We ran MACE-MPA-0 (machine-learned potential) on CdPbO3 (Pm-3m, no. 221) and found that its cell volume (Z = 1) is 73.81 Å³ and its volume per atom is 14.76 Å³.
When Ho2S3 (Immm, no. 71) is calculated with r²SCAN+rVV10, the cell volume is 253.3 Å³ and the number of formula units Z is 2.
When MgZnO2 (P-4m2, no. 115) is calculated with DFT (LDA), the cell volume is 46.50 Å³, the number of formula units Z is 1 and the volume per atom is 11.63 Å³.
When MgCdPt2In2 (P-4m2) is calculated with DFT (PBEsol), the cell volume (6 atoms) is 126.3 Å³ and the volume per atom is 21.05 Å³.
We ran vdW-DF on Ta2P3 (P-6m2, no. 187) and found that its cell volume is 89.11 Å³, its number of atoms in the cell is 5 and its volume per atom is 17.82 Å³.
When In2Al (C2/m, no. 12) is calculated with PET-OMAD-S (machine-learned potential), the cell volume is 273.6 Å³, the number of formula units Z is 4 and the volume per atom is 22.80 Å³.
When YAuO2 (R-3m) is calculated with hybrid DFT (HSE06), the cell volume (hexagonal axes, 12 atoms) is 197.5 Å³ and the volume per atom is 16.46 Å³.
When YAlSi (Cmcm, no. 63) is calculated with DFT (r2SCAN), the cell volume (12 atoms) is 234.8 Å³.
We ran DFT (PBE) on Sr2CuWSe6 (Fm-3m) and found that its cell volume (40 atoms) is 1008 Å³ and its volume per atom is 25.20 Å³.
We ran MACE-MPA-0 (machine-learned potential) on VCr2Sn (Ama2, no. 40) and found that its cell volume (Z = 4) is 237.6 Å³.
When ε-Au3In is calculated with BEEF-vdW, the cell volume (8 atoms) is 157.3 Å³ and the volume per atom is 19.66 Å³.
When SrNiPtZn2 (Cmcm, no. 63) is calculated with hybrid DFT (HSE06), the cell volume (20 atoms) is 377.7 Å³.